Simulation summary

Al7P2As3Bi2 (space group R3m), +0.8% biaxial strain in the (0001) plane by r²SCAN => strain component in the direction normal to (0001) -0.390 %
rhombohedral Hf2NbMo3 (space group #166), (0001) plane strained biaxially by -1% by r²SCAN => strain component in the direction normal to (0001) 0.950 %